Simulation summary

* TiSn in P63/mmc: PBEsol+DMFT electronic heat capacity coefficient γ 3.376 mJ/(mol K²)
* dinickel boride (Ni2B) in I4/mcm: PBEsol+DMFT electronic heat capacity coefficient γ 5.565 mJ/(mol K²)
* AuPdV₂S₄ in P312, -0.5% [0001] uniaxial strain: PBEsol+DMFT electronic heat capacity coefficient γ 14.672 mJ/(mol K²)
* CoHfYGe₂ in I4̄m2: PBEsol+DMFT electronic heat capacity coefficient γ 10.490 mJ/(mol K²)
* niobium monoxide (NbO) in Pm3̄m: PBEsol+DMFT electronic heat capacity coefficient γ 2.628 mJ/(mol K²); vs measured: Sommerfeld coefficient 2.48 mJ/(mol K²) (ordered defect NaCl)
* RuInPb in Imma: PBEsol+DMFT electronic heat capacity coefficient γ 5.607 mJ/(mol K²)
* Ni₂Pt₃ in C2/m, in the unit cell of Rh₃Ni₂: PBEsol+DMFT electronic heat capacity coefficient γ 27.805 mJ/(mol K²)
* GaCr in Fd3̄m, in the unit cell of CrAl: PBEsol+DMFT electronic heat capacity coefficient γ 3.022 mJ/(mol K²)